DFT results

Q: What does r²SCAN give for interstitial H in Ni4Cu2Be3Si3 in P-3m1?
A: The binding energy of an extra hydrogen atom to the host lattice is -1.38 eV, the volume change on inserting one H atom is 3.7 Å³ and the total magnetic moment of the cell with one extra H atom relative to the pristine cell is 0.00 μB.